Calculations on Ni3Pt4Zn (#139) with r2SCAN yield a states at the Fermi level per eV per atom of its element (Ni 3d) of 1.09, a states at the Fermi level per eV per atom of its element (Pt 5d) of 0.45 and a states at the Fermi level per eV per atom of its element (Zn 3d) of 0.015. With r2SCAN, we obtain for YScGeSe (#160) a states at the Fermi level per eV per atom of its element (Y 4d) of 0.16, a states at the Fermi level per eV per atom of its element (Sc 3d) of 0.18, a states at the Fermi level per eV per atom of its element (Ge 4s) of 0.00, a states at the Fermi level per eV per atom of its element (Ge 4p) of 0.15 and a states at the Fermi level per eV per atom of its element (Se 4p) of 0.041.